DFT results

r²SCAN gives Sr2CuSb (Fm-3m) a compression modulus of 37 GPa.
r²SCAN predicts that rhombohedral Eu₂Re₆S₁₁ (R-3c, No. 167) has a compression modulus of 64 GPa.
r2SCAN+rVV10 predicts that orthorhombic GeNiS (Pca2₁, No. 29) has a compression modulus of 130 GPa.
r²SCAN gives tetragonal As₂LaRhRu (I-4m2, No. 119) a compression modulus of 112 GPa.
SevenNet-0 (machine-learned potential) gives BaLa5S8 (I-4) a compression modulus of 65 GPa.
r²SCAN gives tetragonal BaCu₅In (I-4m2, No. 119) a compression modulus of 74 GPa.
MACE-MPA-0 (machine-learned potential) predicts that Mg3HgO4 (C2/m) has a compression modulus of 128 GPa.
r²SCAN predicts that orthorhombic In₄IrPdY₂ (Amm2, No. 38) has a compression modulus of 97 GPa.
r2SCAN+U predicts that quadruple perovskite Cu₃Fe₄GdO₁₂ has a compression modulus of 210 GPa.
PET-MAD-S 1.6 (machine-learned potential) gives monoclinic F₃HLa₄Se₂Te₂ (Cm, No. 8) a compression modulus of 73 GPa.
r²SCAN gives orthorhombic AsFeMo (Pnma, No. 62) a compression modulus of 176 GPa.
PET-MAD-S 1.6 (machine-learned potential) predicts that monoclinic Ge₄La₃Pd₂ (C2/m, No. 12) has a compression modulus of 73 GPa.
r²SCAN predicts that monoclinic Al₂GeO₆Sr (C2/c, No. 15) has a compression modulus of 58 GPa.
r²SCAN gives orthorhombic Ga₉La₃Mg₂ (Immm, No. 71) a compression modulus of 67 GPa.
r2SCAN+rVV10 gives monoclinic NH₄C₂HO₄ (P2₁/c, No. 14) a compression modulus of 25 GPa.
r2SCAN, Reuss's bound at 300 K predicts that cubic aluminum phosphide has a compression modulus of 89 GPa. Measurements on it find a bulk modulus of 95 GPa.
r²SCAN gives cubic Fe₃NTa₃ (Fd-3m, No. 227) a compression modulus of 243 GPa.
r2SCAN+rVV10 predicts that orthorhombic AsAuSe (Pca2₁, No. 29) has a compression modulus of 44 GPa.
r²SCAN predicts that tetragonal CaRh₂Zr (P4/mmm, No. 123) has a compression modulus of 108 GPa.
r²SCAN predicts that Ti2MoIr (Fm-3m) has a compression modulus of 221 GPa.
r2SCAN+rVV10 predicts that monoclinic Al(HPO₄)(H₂PO₄)·H₂O (P2₁/c, No. 14) has a compression modulus of 54 GPa.
r2SCAN+rVV10 predicts that triclinic C₁₀H₂₈Cl₂N₂O₂S₂ (P-1, No. 2) has a compression modulus of 15 GPa.
r²SCAN predicts that tetragonal Al₂NbTi (P4/mmm, No. 123) has a compression modulus of 138 GPa.
r²SCAN predicts that orthorhombic Nb₂Ni₃Se₈ (Pbam, No. 55) has a compression modulus of 32 GPa.